* Ta3NbW2 (P4/mmm): DFT-r2SCAN modulus of rigidity 59.7 GPa, modulus of elasticity 165 GPa, Poisson coefficient 0.38, volumetric mass density 16.1 g cm⁻³, bulk modulus (K) 226 GPa, A^U 0.19
* rhombohedral Zr<sub>5</sub>W<sub>2</sub> (R-3m): PET-MAD-S 1.6 (machine-learned potential) ν (Hill average) 0.402, longitudinal acoustic velocity (polycrystalline average) 3.696 km s⁻¹, transverse acoustic velocity v<sub>T</sub> in polycrystalline form 1.498 km s⁻¹, Debye temperature Θ<sub>D</sub> from the average sound velocity 183.7 K
* PdSn7W8O32 (C2): DFT-r2SCAN modulus of rigidity 42 GPa, modulus of elasticity 108 GPa
* Mn6(P3O10)(P2O7)2 (P21/m): r²SCAN+U magnetic moment per atom 0.78 μB/atom
* Ag2SiS3 (Cc): DFT-r2SCAN electron m* at 3° relative to the c axis 0.21 m0, electron effective mass along b 0.24 m0, electron effective mass at 3° from the normal to the bc plane 0.29 m0
* monoclinic Y<sub>2</sub>NiTiO<sub>6</sub> (P2<sub>1</sub>/c): r²SCAN+U incompressibility 189 GPa
* monoclinic C₆H₁₀BaNiO₁₁ (Cc, #9): DFT-HSE06 magnitude of the largest Ni magnetic moment within atomic spheres 1.73 Bohr magnetons
* BaPtCuIn5 (Imm2): DFT-r2SCAN absolute value of the nuclear quadrupole coupling constant of copper 6.34 MHz, position of the highest-frequency peak in the copper NQR spectrum 3.27 MHz
* Ca2CoIr (R3m): r²SCAN+rVV10 EFG tensor eigenvalue V<sub>zz</sub> for Co 4.02 ×10²¹ V/m², electric field gradient asymmetry η at the cobalt nucleus 0.00, absolute value of the nuclear quadrupole coupling constant of cobalt 40.9 MHz, position of the highest-frequency peak in the cobalt NQR spectrum 8.76 MHz
* rhombohedral TiTa<sub>4</sub>N<sub>5</sub> (R-3m): DFT-r2SCAN volumetric mass density 13.34 g cm⁻³, energy relative to the most stable decomposition products 27 meV atom⁻¹, atomization energy per atom 7.49 eV per atom, total DOS at the Fermi energy 0.13 per eV per atom
* C12H24AgI3S6 (C2/m): r²SCAN+rVV10 shifted to the HSE06 gap n(0) 1.98, high-frequency dielectric constant ε<sub>∞</sub> 3.91, n at 589 nm 2.09, optical birefringence (λ → ∞) 0.447, 589 nm birefringence 0.634, direct absorption onset at α = 1 μm⁻¹ 2.40 eV
* trigonal Ca<sub>2</sub>MgAu<sub>3</sub> (P-3m1): DFT-r2SCAN N(E<sub>F</sub>) 0.51 per eV per atom